PaBeC (space group Cmcm) was studied in r²SCAN, where its net magnetic moment equals 0.00 μB/formula unit.
hexagonal GST124 was studied in r²SCAN+rVV10, where its total spin moment per formula unit equals 0.00 μB.
MoRhNi2 (space group P4/mmm) was studied in r²SCAN+SOC (remark: another spin order may be lower), where its total spin moment equals 1.01 μB per formula unit.
Within r²SCAN, Ta2CrAl3 (space group R-3m) is found to have a magnetic moment of 0.00 μB per formula unit.